Computed values

- Sr5Ge2N6 [C2/c, No. 15]: r²SCAN Pugh's ductility index (B/G) 2.28, longitudinal sound velocity 5.16 km s⁻¹, sound velocity v_T (shear mode) 2.72 km s⁻¹, mean sound speed 3.04 km s⁻¹, θ_Debye 349 K, κ_min 0.88 W m-1 K-1
- VTaAg6Se8 [P-4m2, No. 115]: r2SCAN+rVV10 Pugh's ductility index (B/G) 2.79, longitudinal sound velocity 2.54 km s⁻¹, sound velocity v_T (shear mode) 1.25 km s⁻¹, mean sound speed 1.40 km s⁻¹, θ_Debye 136 K, κ_min 0.30 W m-1 K-1
- WRh6Pt [C2/m]: r²SCAN (remark: metallic, and in good metals electrons carry most of the heat) Pugh's ductility index (B/G) 1.95, longitudinal sound velocity 5.75 km s⁻¹, sound velocity v_T (shear mode) 3.17 km s⁻¹, mean sound speed 3.54 km s⁻¹, θ_Debye 435 K, κ_min 1.2 W m-1 K-1
- Zn8Ru [I4/mmm, No. 139]: r²SCAN (remark: metallic, and in good metals electrons carry most of the heat) Pugh's ductility index (B/G) 3.04, longitudinal sound velocity 4.49 km s⁻¹, sound velocity v_T (shear mode) 2.15 km s⁻¹, mean sound speed 2.42 km s⁻¹, θ_Debye 300 K, κ_min 0.85 W m-1 K-1
- Ca2IrSn2 [C2/m]: r²SCAN (remark: metallic, and in good metals electrons carry most of the heat) Pugh's ductility index (B/G) 2.14, longitudinal sound velocity 3.86 km s⁻¹, sound velocity v_T (shear mode) 2.07 km s⁻¹, mean sound speed 2.31 km s⁻¹, θ_Debye 234 K, κ_min 0.52 W m-1 K-1
- Au4Cu5Ni [P4/mmm, No. 123]: r²SCAN (remark: metallic, and in good metals electrons carry most of the heat) Pugh's ductility index (B/G) 4.36, longitudinal sound velocity 3.91 km s⁻¹, sound velocity v_T (shear mode) 1.64 km s⁻¹, mean sound speed 1.85 km s⁻¹, θ_Debye 230 K, κ_min 0.70 W m-1 K-1
- ScTeSe [Cmcm, No. 63]: r2SCAN+rVV10 (remark: metallic, and in good metals electrons carry most of the heat) Pugh's ductility index (B/G) 3.56, longitudinal sound velocity 3.59 km s⁻¹, sound velocity v_T (shear mode) 1.62 km s⁻¹, mean sound speed 1.83 km s⁻¹, θ_Debye 183 K, κ_min 0.43 W m-1 K-1
- Hf2Bi [C2/m]: r²SCAN (remark: metallic, and in good metals electrons carry most of the heat) Pugh's ductility index (B/G) 1.91, longitudinal sound velocity 3.62 km s⁻¹, sound velocity v_T (shear mode) 2.01 km s⁻¹, mean sound speed 2.24 km s⁻¹, θ_Debye 232 K, κ_min 0.52 W m-1 K-1
- CsAgN2O6 [C2/m, No. 12]: r²SCAN Pugh's ductility index (B/G) 3.34, longitudinal sound velocity 2.82 km s⁻¹, sound velocity v_T (shear mode) 1.30 km s⁻¹, mean sound speed 1.47 km s⁻¹, θ_Debye 175 K, κ_min 0.48 W m-1 K-1
- SnPtPdSc [F-43m, No. 216]: r²SCAN (remark: metallic, and in good metals electrons carry most of the heat) Pugh's ductility index (B/G) 4.82, longitudinal sound velocity 4.17 km s⁻¹, sound velocity v_T (shear mode) 1.68 km s⁻¹, mean sound speed 1.90 km s⁻¹, θ_Debye 218 K, κ_min 0.62 W m-1 K-1
- MnBi2CaO6 [R3, No. 146]: r2SCAN+U Pugh's ductility index (B/G) 4.67, longitudinal sound velocity 4.12 km s⁻¹, sound velocity v_T (shear mode) 1.68 km s⁻¹, mean sound speed 1.91 km s⁻¹, θ_Debye 239 K, κ_min 0.74 W m-1 K-1
- AgPd3Sc4 [P4/mmm, No. 123]: r²SCAN (remark: metallic, and in good metals electrons carry most of the heat) Pugh's ductility index (B/G) 2.78, longitudinal sound velocity 4.91 km s⁻¹, sound velocity v_T (shear mode) 2.42 km s⁻¹, mean sound speed 2.72 km s⁻¹, θ_Debye 307 K, κ_min 0.78 W m-1 K-1